Computed values

[r2SCAN meta-GGA] Ag1 La3 Pt1 in P-1, no. 2: conventional cell volume = 293.1 Å³, number of formula units Z = 2
[RPBE] Fe2CoGa in F-43m: conventional cell volume = 194.6 Å³, number of formula units Z = 4
[DFT (PBEsol)] Hf1 N2 Zr1 in C2/m, no. 12: conventional cell volume = 185.1 Å³, number of atoms in the cell = 16
[r2SCAN meta-GGA] orthorhombic perovskite YGaO3: conventional cell volume (20 atoms) = 219.5 Å³
[DFT (PBEsol)] CoAg3Ti2Al2 in C222: conventional cell volume (16 atoms) = 242.9 Å³
[DFT (PBEsol)] Li2TaAsO6 in R3: conventional cell volume (hexagonal axes, Z = 3) = 287.4 Å³, volume per atom = 9.581 Å³
[HSE06+D3(BJ)] Pt1 S1 Se1 in C2/m, no. 12: conventional cell volume = 239.7 Å³, number of formula units Z = 4, volume per atom = 19.98 Å³
[r2SCAN meta-GGA] As1 B2 N1 in P-4m2, no. 115: conventional cell volume = 38.29 Å³, number of atoms in the cell = 4
[DFT (PBE)] InAlN2 in Pmc21: conventional cell volume = 104.7 Å³, number of formula units Z = 2
[SevenNet-l3i5+D3(BJ) (machine-learned potential)] carbon disulphide in Pa-3, no. 205: conventional cell volume (12 atoms) = 310.2 Å³
[r2SCAN meta-GGA] Zr2Co2GeSb in I-42d: conventional cell volume (24 atoms) = 425.8 Å³
[DFT (PBEsol)] Ge2 Nb2 Ti1 in P4/mbm, no. 127: conventional cell volume = 160.9 Å³, number of atoms in the cell = 10
[BLYP] HfVSiGe in Pmm2: conventional cell volume = 138.5 Å³, number of atoms in the cell = 8
[DFT (PBEsol)] Sr3Sb2O8 in R-3m: conventional cell volume (hexagonal axes, Z = 3) = 607.6 Å³
[AM05] iron monotelluride in Cmcm, no. 63: conventional cell volume (8 atoms) = 143.4 Å³
[r²SCAN+D3(BJ)] trigonal selenium in P3121, no. 152: conventional cell volume = 81.04 Å³, number of atoms in the cell = 3
[r2SCAN meta-GGA] Lu1 Sn1 Zn1 in P63/mmc, no. 194: conventional cell volume = 263.5 Å³, number of atoms in the cell = 12
[DFT (PBEsol)] Y2ZnSb in Amm2: conventional cell volume = 196.0 Å³, number of atoms in the cell = 8
[r2SCAN meta-GGA] Cd3 Mg1 S3 Se1 in Pmm2, no. 25: conventional cell volume (8 atoms) = 163.2 Å³
[DFT (PBEsol)] SrMg2In in P4/mmm: conventional cell volume (Z = 1) = 113.4 Å³
[r²SCAN+rVV10] MnICl in Pmmn: conventional cell volume (6 atoms) = 214.1 Å³
[r2SCAN meta-GGA] B2 Ir1 Ta2 in P4/mbm, no. 127: conventional cell volume (10 atoms) = 119.3 Å³
[PET-OMAD-S (machine-learned potential)] GaAlP2 in R3m: conventional cell volume (hexagonal axes) = 243.5 Å³, number of atoms in the cell = 12, volume per atom = 20.29 Å³
[DFT (PBEsol)] copper aluminum sulfide in P63/mmc, no. 194: conventional cell volume = 145.9 Å³, number of atoms in the cell = 8
[PBE+U] BaTb2Co2O7 in C2/m: conventional cell volume (48 atoms) = 597.1 Å³
[DFT (PBEsol)] Hg3 S3 Se1 Te2 Zn3 in Cm, no. 8: conventional cell volume = 613.0 Å³, number of atoms in the cell = 24
[SevenNet-0 (machine-learned potential)] Ba1 Ca1 O6 Sn2 in P4/mmm, no. 123: conventional cell volume = 140.5 Å³, number of atoms in the cell = 10
[DFT-LDA] marcasite-type ruthenium diphosphide in Pnnm, no. 58: conventional cell volume = 84.48 Å³, number of atoms in the cell = 6
[PET-OMAD-S+D3(BJ) (machine-learned potential)] Mg1 O16 W4 Zn3 in P2, no. 3: conventional cell volume = 258.2 Å³, number of formula units Z = 1, volume per atom = 10.76 Å³
[r2SCAN meta-GGA] magnesium sulphide in Cmcm, no. 63: conventional cell volume = 445.9 Å³, number of atoms in the cell = 24
[r2SCAN meta-GGA] calcium gallate in Pnma, no. 62: conventional cell volume = 345.8 Å³, number of atoms in the cell = 28
[PET-OMat-S (machine-learned potential)] Mo1 O9 W2 in P-3m1, no. 164: conventional cell volume (Z = 1) = 170.3 Å³, volume per atom = 14.19 Å³